Simulation summary

Calculations on NbRu2Pt [P4/mmm] with DFT-r2SCAN yield a shear modulus of 171 GPa, a Young's modulus of 428 GPa, a Poisson ratio of 0.25, a density of 13.8 g/cm³, a hydrostatic bulk modulus of 291 GPa and a universal anisotropy index of 0.47.
With DFT-r2SCAN, we obtain for NbPd4Al5 [P4/mmm] a colour CIELAB (L*) of 78, a colour CIELAB (a*) of 6, a colour CIELAB (b*) of 13 and a colour CIELAB (C*) of 14.
Calculations on Mg14AlSi [P-6m2] with DFT-r2SCAN yield an electrons per atom (filled shells, Al 3p) of 3.5, a band centre from the Fermi level (filled shells, Al 3p) of -2.69 eV, an electrons per atom (filled shells, Si 3p) of 4.0 and a band centre from the Fermi level (filled shells, Si 3p) of -2.77 eV.
With DFT-r2SCAN, we obtain for RaAu<sub>2</sub>SiS<sub>4</sub> [No. 23] a density of 6.30 g/cm³, an energy above competing phases of 5 meV/atom and a cohesive energy of 4.08 eV/atom.
Calculations on Hg2TeBr3 [P21/c] with r²SCAN+rVV10 shifted to the HSE06 gap yield a refractive index at 589 nm (at 3° from c) of 2.53, a refractive index at 589 nm (nearly perpendicular to the bc plane) of 2.64 and a refractive index at 589 nm (along b) of 2.85.
Calculations on NbAs [No. 194] with DFT-r2SCAN yield a states at the Fermi level of 0.45 per eV per atom.
Calculations on La2Au6Al [P-3m1] with vdW-DF3-opt2 yield an energy of formation of -0.72 eV/atom.
With DFT-r2SCAN, we obtain for Ba<sub>8</sub>RhAu<sub>2</sub>Ga [No. 65] a permittivity at 633 nm (ε1) of -6.7 and a permittivity at 633 nm (ε2) of 11.
Calculations on Ca<sub>2</sub>AgIn<sub>3</sub> [No. 25] with DFT-r2SCAN yield a permittivity at 633 nm (ε1) of -10 and a permittivity at 633 nm (ε2) of 21.
With DFT-PBEsol, we obtain for Pd8Ga [I4/mmm] a lowest optical phonon at the zone centre (negative if imaginary) of 111.1 cm⁻¹.
Calculations on RhCo<sub>2</sub>Ni [No. 25] ((001) plane strained biaxially by -0.75%) with MACE-MPA-0 (machine-learned potential) yield an energy relative to the unstrained cell of 1.638 meV/atom and a mean in-plane stress, positive in tension of -2.975 GPa.
Calculations on the neutral point defect V<sub>O</sub> (next to 3 Co and 1 Ni) in NiCo<sub>2</sub>O<sub>4</sub> [No. 74] (supercell of 28 atoms) with DFT-PBEsol (remark: doubtful) yield a density of states within about 0.4 eV of the Fermi level of 0.580 states/eV per atom, a spin polarisation near the Fermi level of -59.42 %, a net spin moment of the cell of 8 μB and a largest spin moment on one atom of 2.239 μB.